Calculated properties

Ge$_{2}$TeBr$_{2}$ (R$\bar{3}$m) was studied in r²SCAN+rVV10, where its cell volume (hexagonal axes) equals 422.2 Å³ and its number of formula units Z equals 3.
SbTeSe$_{4}$ (P2/m) was studied in r²SCAN+D3(BJ), where its unit cell volume equals 161.2 Å³ and its number of formula units Z equals 1.